Simulation summary

Formula; Symmetry; Case; Functional; Mean transverse strain [%]
TeO3; R-3c; +3% uniaxial strain along [0001]; DFT-r2SCAN; -1.258
CuNi2Ru; P-6m2; -1.5% axial strain in the [1-100] direction; DFT-r2SCAN; 0.503